- Cu3LaZn2 (#191): r2SCAN interband ε2 (3 eV) 12, interband ε2 (5 eV) 7.8
- MoCuP2 (P63/mmc): r2SCAN interband ε2 (0.5 eV) 14, interband ε2 (0.75 eV) 16, interband ε2 (1 eV) 24, interband ε2 (1.25 eV) 25, interband ε2 (1.5 eV) 17, interband ε2 (2 eV) 15
- Au7Sr2Zn (#115): r2SCAN interband ε2 (3 eV) 7.0, interband ε2 (5 eV) 5.5
- Al3PdSr2 (#166): r2SCAN interband ε2 (0.5 eV) 50, interband ε2 (0.75 eV) 33, interband ε2 (1 eV) 44, interband ε2 (1.25 eV) 29, interband ε2 (1.5 eV) 22, interband ε2 (2 eV) 13
- Au2FePd5 (#139): r2SCAN interband ε2 (0.5 eV) 98, interband ε2 (0.75 eV) 64, interband ε2 (1 eV) 45, interband ε2 (1.25 eV) 34, interband ε2 (1.5 eV) 25, interband ε2 (2 eV) 18
- Ga4Ir2ScY (#38): r2SCAN interband ε2 (3 eV) 13, interband ε2 (5 eV) 9.0
- Sc6Sn2P (P-62m): r2SCAN interband ε2 (0.5 eV) 46, interband ε2 (0.75 eV) 30, interband ε2 (1 eV) 17, interband ε2 (1.25 eV) 21, interband ε2 (1.5 eV) 20, interband ε2 (2 eV) 17
- Fe3Ni2Pd (#65): r2SCAN interband ε2 (0.5 eV) 16, interband ε2 (0.75 eV) 7.8, interband ε2 (1 eV) 10, interband ε2 (1.25 eV) 17, interband ε2 (1.5 eV) 26, interband ε2 (2 eV) 27
- RuInSn2 (Cmcm): r2SCAN interband ε2 (3 eV) 25, interband ε2 (5 eV) 12
- Y2AgSi (Amm2): r2SCAN interband ε2 (3 eV) 8.3, interband ε2 (5 eV) 9.2
- NaMn3V4O12 (C2/m): r2SCAN+U interband ε2 (0.5 eV) 15, interband ε2 (0.75 eV) 9.1, interband ε2 (1 eV) 10, interband ε2 (1.25 eV) 9.0, interband ε2 (1.5 eV) 7.2, interband ε2 (2 eV) 3.2
- C5Hf4Nb (#166): r2SCAN interband ε2 (0.5 eV) 38, interband ε2 (0.75 eV) 26, interband ε2 (1 eV) 16, interband ε2 (1.25 eV) 13, interband ε2 (1.5 eV) 12, interband ε2 (2 eV) 14